According to r²SCAN, hexagonal Ti5GaSb3 [P6_3/mcm, hexagonal] has a cell volume of 320.8 Å³ and a number of formula units Z of 2. At the MACE-MPA-0 (machine-learned potential) level, D03 trimanganese silicide shows a cell volume of 174.1 Å³ and a number of atoms in the cell of 16. At the r²SCAN level, LuRhSn [P-62m] shows a cell volume (Z = 3) of 180.7 Å³. At the GGA-PBEsol level, tetragonal zirconium silicon sulfide [P4/nmm, tetragonal] shows a cell volume (6 atoms) of 99.39 Å³. At the HSE level, monoclinic Sr3CaHg8 [Cm, monoclinic] shows a cell volume of 679.6 Å³, a number of atoms in the cell of 24 and a volume per atom of 28.32 Å³. According to r²SCAN, Hf5Ga3 [P63/mcm] has a cell volume of 311.7 Å³, a number of atoms in the cell of 16 and a volume per atom of 19.48 Å³. According to r²SCAN, tetragonal W4AlB [I422, tetragonal] has a cell volume of 164.6 Å³, a number of atoms in the cell of 12 and a volume per atom of 13.72 Å³. According to LDA, tetragonal In2GaF5 [I4mm, tetragonal] has a cell volume of 280.2 Å³, a number of atoms in the cell of 16 and a volume per atom of 17.51 Å³. According to r2SCAN+SOC, trigonal V2PdCuS4 [P-3m1, trigonal] has a cell volume of 127.4 Å³ and a number of formula units Z of 1. At the r2SCAN+rVV10 level, orthorhombic K2CuP [Cmcm, orthorhombic] shows a cell volume (16 atoms) of 406.9 Å³ and a volume per atom of 25.43 Å³. According to HSE, monoclinic Li5Sc2TaO8 [C2, monoclinic] has a cell volume (32 atoms) of 309.8 Å³ and a volume per atom of 9.680 Å³. At the GGA-PBEsol level, orthorhombic CoNiGeSi [Pmn2_1, orthorhombic] shows a cell volume (8 atoms) of 97.75 Å³.